Simulation summary

MoMn4Ir in F-43m, no. 216 by r²SCAN → stiffness coefficient c11 314 GPa, stiffness coefficient c12 105 GPa, stiffness coefficient c44 108 GPa
ErHg3 in P63/mmc by r²SCAN → stiffness coefficient c11 90.2 GPa, stiffness coefficient c12 67.0 GPa, stiffness coefficient c13 54.4 GPa, stiffness coefficient c33 120 GPa, stiffness coefficient c44 20.7 GPa
BaSr2Al9 in R-3m by r²SCAN → stiffness coefficient c11 97.9 GPa, stiffness coefficient c12 27.1 GPa, stiffness coefficient c13 34.0 GPa, stiffness coefficient c33 110 GPa, stiffness coefficient c44 37.8 GPa, stiffness coefficient c14 -6.2 GPa
C16H38I2N4O2 in P-1 by r2SCAN+rVV10 → stiffness coefficient c44 8.4 GPa, stiffness coefficient c55 7.3 GPa, stiffness coefficient c66 6.6 GPa, stiffness coefficient c14 0.9 GPa, stiffness coefficient c15 -1.1 GPa, stiffness coefficient c16 -1.1 GPa
CuMg30NiO32 in P4/mmm, no. 123 by r2SCAN+U → stiffness coefficient c11 292 GPa, stiffness coefficient c12 119 GPa, stiffness coefficient c13 98.3 GPa, stiffness coefficient c33 300 GPa, stiffness coefficient c44 149 GPa, stiffness coefficient c66 153 GPa
La5GeS4 in I4/m, no. 87 by r2SCAN+rVV10 → stiffness coefficient c11 172 GPa, stiffness coefficient c12 43.4 GPa, stiffness coefficient c13 23.5 GPa, stiffness coefficient c33 191 GPa, stiffness coefficient c44 27.7 GPa, stiffness coefficient c66 47.4 GPa
Sr2TaN3 in Cmc2_1, no. 36 by r²SCAN → stiffness coefficient c44 54.9 GPa, stiffness coefficient c55 47.2 GPa, stiffness coefficient c66 19.3 GPa
PtSeS in P3m1, no. 156 by r2SCAN+rVV10 and r2SCAN → stiffness coefficient c11 195 GPa, stiffness coefficient c12 60.2 GPa, stiffness coefficient c13 29.5 GPa, stiffness coefficient c33 25.1 GPa, stiffness coefficient c44 26.8 GPa, stiffness coefficient c14 -17.0 GPa
Y2ZnGe2 in C2/m, no. 12 by r²SCAN → stiffness coefficient c44 61.8 GPa, stiffness coefficient c55 48.5 GPa, stiffness coefficient c66 53.4 GPa, stiffness coefficient c15 -7.7 GPa, stiffness coefficient c25 3.5 GPa, stiffness coefficient c35 -1.8 GPa
RbSH in P2_1/m, no. 11 by r2SCAN+rVV10 → stiffness coefficient c46 1.0 GPa
Mn4GaAl in P-1 by r²SCAN → stiffness coefficient c11 204 GPa, stiffness coefficient c12 51.0 GPa, stiffness coefficient c13 12.6 GPa, stiffness coefficient c22 149 GPa, stiffness coefficient c23 48.3 GPa, stiffness coefficient c33 187 GPa
La2MnCo3As4 in P-4m2 by r²SCAN → stiffness coefficient c11 188 GPa, stiffness coefficient c12 51.2 GPa, stiffness coefficient c13 63.6 GPa, stiffness coefficient c33 164 GPa, stiffness coefficient c44 69.7 GPa, stiffness coefficient c66 49.6 GPa
HfGa2Al in P4/mmm, no. 123 by r²SCAN → stiffness coefficient c11 143 GPa, stiffness coefficient c12 89.2 GPa, stiffness coefficient c13 82.0 GPa, stiffness coefficient c33 185 GPa, stiffness coefficient c44 52.2 GPa, stiffness coefficient c66 39.8 GPa
NH4NaMnP2O7·3H2O in Cc, no. 9 by r2SCAN+U and HSE06 → stiffness coefficient c11 94.9 GPa, stiffness coefficient c12 28.5 GPa, stiffness coefficient c13 31.6 GPa, stiffness coefficient c22 70.1 GPa, stiffness coefficient c23 28.6 GPa, stiffness coefficient c33 87.0 GPa
Cu2InSe2S in Cc, no. 9 by r²SCAN → stiffness coefficient c46 -8.9 GPa
PtGe3P2 in P1, no. 1 by r²SCAN → stiffness coefficient c45 -7.3 GPa, stiffness coefficient c46 -18.4 GPa, stiffness coefficient c56 4.5 GPa
Ti4PdIn5 in P4/mmm, no. 123 by r²SCAN → stiffness coefficient c11 168 GPa, stiffness coefficient c12 52.2 GPa, stiffness coefficient c13 74.6 GPa, stiffness coefficient c33 136 GPa, stiffness coefficient c44 80.4 GPa, stiffness coefficient c66 45.5 GPa
Y5BiSb4 in R-3m, no. 166 by r2SCAN+rVV10 → stiffness coefficient c11 115 GPa, stiffness coefficient c12 32.4 GPa, stiffness coefficient c13 46.6 GPa, stiffness coefficient c33 101 GPa, stiffness coefficient c44 55.4 GPa, stiffness coefficient c14 19.8 GPa
NiB in I4_1/amd, no. 141 by r²SCAN → stiffness coefficient c11 387 GPa, stiffness coefficient c12 210 GPa, stiffness coefficient c13 202 GPa, stiffness coefficient c33 509 GPa, stiffness coefficient c44 117 GPa, stiffness coefficient c66 121 GPa
CaV2O6 in C2/c, no. 15 by r²SCAN → stiffness coefficient c44 9.0 GPa, stiffness coefficient c55 18.3 GPa, stiffness coefficient c66 39.9 GPa, stiffness coefficient c15 -7.0 GPa, stiffness coefficient c25 -3.0 GPa, stiffness coefficient c35 -1.3 GPa
Pb3SnTe4 in P4/mmm, no. 123 by r2SCAN+rVV10 → stiffness coefficient c11 81.5 GPa, stiffness coefficient c12 49.4 GPa, stiffness coefficient c13 4.1 GPa, stiffness coefficient c33 127 GPa, stiffness coefficient c44 15.9 GPa, stiffness coefficient c66 61.6 GPa
Ba2Mg4InSn3 in P-4m2, no. 115 by r²SCAN → stiffness coefficient c11 63.2 GPa, stiffness coefficient c13 25.6 GPa, stiffness coefficient c33 73.8 GPa, stiffness coefficient c44 18.7 GPa, stiffness coefficient c66 25.8 GPa
CrAu2 in C2/m, no. 12 by r²SCAN → stiffness coefficient c44 70.3 GPa, stiffness coefficient c55 39.6 GPa, stiffness coefficient c66 72.5 GPa, stiffness coefficient c15 0.2 GPa, stiffness coefficient c25 -7.0 GPa, stiffness coefficient c35 14.6 GPa
Ca5Al2P6 in Pbam, no. 55 by r²SCAN → stiffness coefficient c44 40.7 GPa, stiffness coefficient c55 39.1 GPa, stiffness coefficient c66 42.8 GPa
C8H6O5Pb in P2_1/c, no. 14 by r2SCAN+rVV10 → stiffness coefficient c44 10.1 GPa, stiffness coefficient c55 33.6 GPa, stiffness coefficient c66 7.8 GPa, stiffness coefficient c15 32.3 GPa, stiffness coefficient c25 2.8 GPa, stiffness coefficient c35 23.7 GPa
La8Zn2Ge in C2/m, no. 12 by r²SCAN → stiffness coefficient c11 57.5 GPa, stiffness coefficient c12 15.5 GPa, stiffness coefficient c13 30.6 GPa, stiffness coefficient c22 52.7 GPa, stiffness coefficient c23 32.7 GPa, stiffness coefficient c33 49.9 GPa
CaHg2 in P6/mmm, no. 191 by r²SCAN → stiffness coefficient c11 105 GPa, stiffness coefficient c12 53.4 GPa, stiffness coefficient c13 21.3 GPa, stiffness coefficient c33 51.5 GPa, stiffness coefficient c44 13.7 GPa
Rb2SnI2Br4 in I4/m, no. 87 by r2SCAN+rVV10 → stiffness coefficient c11 25.6 GPa, stiffness coefficient c12 5.0 GPa, stiffness coefficient c13 12.1 GPa, stiffness coefficient c33 23.8 GPa, stiffness coefficient c44 6.0 GPa, stiffness coefficient c66 3.8 GPa
Ba2Sr3In2 in C2/m, no. 12 by r²SCAN → stiffness coefficient c44 16.9 GPa, stiffness coefficient c55 7.2 GPa, stiffness coefficient c66 11.3 GPa, stiffness coefficient c15 -2.6 GPa, stiffness coefficient c25 -0.9 GPa, stiffness coefficient c35 3.9 GPa
Cu2FeF6 in P2_1/c, no. 14 by r2SCAN+U → stiffness coefficient c11 86.4 GPa, stiffness coefficient c12 31.1 GPa, stiffness coefficient c13 43.5 GPa, stiffness coefficient c22 50.3 GPa, stiffness coefficient c23 51.2 GPa, stiffness coefficient c33 160 GPa
V6RhAl in Pm-3, no. 200 by r²SCAN → stiffness coefficient c11 357 GPa, stiffness coefficient c12 127 GPa, stiffness coefficient c44 79.0 GPa
La2AgZn3Al4 in P-4m2 by r²SCAN → stiffness coefficient c11 141 GPa, stiffness coefficient c12 33.8 GPa, stiffness coefficient c13 59.4 GPa, stiffness coefficient c33 123 GPa, stiffness coefficient c44 60.3 GPa, stiffness coefficient c66 46.5 GPa